First-principles data

1. NaSrNi2N2 in P4/mmm: r2SCAN net magnetic moment μ 0.00 μ_B/atom
2. Cs2CdPdF6 in I4/mmm: r2SCAN mass density 5.33 g/cc, energy relative to the most stable decomposition products 34 meV atom⁻¹, atomisation energy per atom 3.57 eV atom⁻¹